Q: What does r2SCAN+rVV10 give for calcium diantimonide [P21/m]?
A: The volume of the unit cell is 172.1 Å³ and the number of atoms in the cell is 6.

Task: estimate the PBE+U result for Ag4Cr2O5 [Fddd].
Answer: volume of the unit cell (88 atoms) 1213 Å³ and volume per atom 13.78 Å³

Task: estimate the r2SCAN meta-GGA result for SbO(PO4) [C2/c].
Answer: volume of the unit cell (28 atoms) 348.9 Å³

Q: What does GAM give for WTaRu6 [P-6m2]?
A: The volume of the unit cell is 115.7 Å³, the number of formula units Z is 1 and the volume per atom is 14.46 Å³.

Q: What does Stillinger-Weber (force field) give for Cd3Zn2S3Se2 [R3m]?
A: The volume of the unit cell (hexagonal axes, 30 atoms) is 717.9 Å³.

Q: What does r2SCAN+U give for perovskite MnVO3 [Pnma]?
A: The volume of the unit cell (Z = 4) is 200.0 Å³.

Q: What does r2SCAN+rVV10 give for C7H4F2O2 [P21/c]?
A: The volume of the unit cell is 592.2 Å³ and the number of formula units Z is 4.

Task: estimate the MACE-MPA-0 (machine-learned potential) result for VO2 [P21/c].
Answer: volume of the unit cell (12 atoms) 116.5 Å³ and volume per atom 9.706 Å³

Q: What does r2SCAN meta-GGA give for ReOsAl2 [P4/nmm]?
A: The volume of the unit cell is 111.3 Å³ and the number of formula units Z is 2.

Q: What does r2SCAN+rVV10 give for diindium tritelluride [Imm2]?
A: The volume of the unit cell (10 atoms) is 360.4 Å³ and the volume per atom is 36.04 Å³.

Q: What does SevenNet-l3i5+D3(BJ) (machine-learned potential) give for ordered Sb2Se1.5Te1.5 [C2/m]?
A: The volume of the unit cell (20 atoms) is 575.0 Å³ and the volume per atom is 28.75 Å³.

Task: estimate the rev-vdW-DF2 result for Sn2TeS2 [R-3m].
Answer: volume of the unit cell (hexagonal axes, 15 atoms) 385.4 Å³

Task: estimate the DFT (PBEsol) result for cubic BZO.
Answer: volume of the unit cell (5 atoms) 73.16 Å³

Q: What does DFT (PBE) give for NaLi2As [P63/mmc]?
A: The volume of the unit cell (8 atoms) is 157.5 Å³ and the volume per atom is 19.69 Å³.

Q: What does BLYP give for AgInAsCl [P3m1]?
A: The volume of the unit cell is 125.2 Å³ and the number of formula units Z is 1.

Q: What does r2SCAN meta-GGA give for HfZr7N8 [Fm-3m]?
A: The volume of the unit cell is 768.0 Å³, the number of formula units Z is 4 and the volume per atom is 12.00 Å³.

Q: What does r2SCAN meta-GGA give for ordered Si0.5Ge0.5 [P-6m2]?
A: The volume of the unit cell is 85.22 Å³, the number of atoms in the cell is 4 and the volume per atom is 21.31 Å³.

Task: estimate the PET-OMat-S (machine-learned potential) result for BaSrNiAsO6 [I-4m2].
Answer: volume of the unit cell (20 atoms) 252.7 Å³

Task: estimate the N12 result for CdSc2Zr [P4/mmm].
Answer: volume of the unit cell 88.99 Å³, number of atoms in the cell 4 and volume per atom 22.25 Å³

Q: What does r2SCAN+U+rVV10 give for YCoTiI7 [C2/m]?
A: The volume of the unit cell is 1462 Å³ and the number of atoms in the cell is 40.

Q: What does DFT (PBE) give for K2Pb2Si2O7 [P-3]?
A: The volume of the unit cell is 223.7 Å³, the number of atoms in the cell is 13 and the volume per atom is 17.21 Å³.

Q: What does r2SCAN+rVV10 give for Sc3Ni2Cu [P-3m1]?
A: The volume of the unit cell is 190.3 Å³ and the number of formula units Z is 2.

Task: estimate the DFT (PBEsol) result for Sc4C2SbP [P-6m2].
Answer: volume of the unit cell 131.1 Å³ and number of atoms in the cell 8

Q: What does PET-OMat-S (machine-learned potential) give for NiCu3Ag2 [P-3m1]?
A: The volume of the unit cell (Z = 1) is 82.46 Å³.

Task: estimate the HSE06 hybrid DFT result for Cs2LiGe3As [P213].
Answer: volume of the unit cell (Z = 4) 890.7 Å³ and volume per atom 31.81 Å³

Task: estimate the PBE+U result for RbK2CoF5 [P4/mbm].
Answer: volume of the unit cell (18 atoms) 336.4 Å³

Task: estimate the PET-OMat-S (machine-learned potential) result for Ru2PdNi3GeSi2 [Amm2].
Answer: volume of the unit cell (18 atoms) 228.2 Å³

Task: estimate the HSE06 hybrid DFT result for Cd4HgSSe4 [Imm2].
Answer: volume of the unit cell 567.2 Å³ and number of atoms in the cell 20

Q: What does revPBE give for Ga3NP2 [P3m1]?
A: The volume of the unit cell (6 atoms) is 110.7 Å³.

Task: estimate the DFT (PBE) result for orthorhombic ruthenium diboride.
Answer: volume of the unit cell (6 atoms) 54.41 Å³ and volume per atom 9.069 Å³

Q: What does r2SCAN+rVV10 give for PtSb2(PO4)2(P2O7)2 [R-3]?
A: The volume of the unit cell (hexagonal axes) is 1168 Å³ and the number of formula units Z is 3.

Task: estimate the MACE-MPA-0 (machine-learned potential) result for CaAl2B2O7 [R-3c].
Answer: volume of the unit cell (hexagonal axes) 967.7 Å³, number of formula units Z 6 and volume per atom 13.44 Å³